Computed values

Q: What does MACE-MPA-0 (machine-learned potential) give for Tl2ClI (space group R-3m)?
A: The unit cell volume (hexagonal axes) is 476.8 Å³, the number of formula units Z is 3 and the volume per atom is 39.73 Å³.

Task: estimate the PET-OMat-S (machine-learned potential) result for HfN₄Si₂V (space group R3m).
Answer: unit cell volume (hexagonal axes, Z = 3) 227.8 Å³

Q: What does SevenNet-l3i5+D3(BJ) (machine-learned potential) give for 1T-SnSe2 (space group P-3m1)?
A: The unit cell volume is 78.60 Å³ and the number of formula units Z is 1.

Q: What does r2SCANh give for Mg24Ti5RuN24 (space group P1)?
A: The unit cell volume is 636.1 Å³ and the number of formula units Z is 1.

Q: What does PET-OMAD-S (machine-learned potential) give for Cd₃Hg₂STe₄ (space group Imm2)?
A: The unit cell volume is 645.8 Å³, the number of formula units Z is 2 and the volume per atom is 32.29 Å³.

Task: estimate the DFT (r2SCAN) result for CuF₆Re (space group P1̄).
Answer: unit cell volume (8 atoms) 101.8 Å³ and volume per atom 12.73 Å³

Q: What does DFT (r2SCAN) give for Al₃CuO₆ (space group Cm)?
A: The unit cell volume (20 atoms) is 192.4 Å³.

Task: estimate the r2SCAN+rVV10 result for B₄Bi₃Br₅ (space group P1).
Answer: unit cell volume 960.8 Å³ and number of formula units Z 3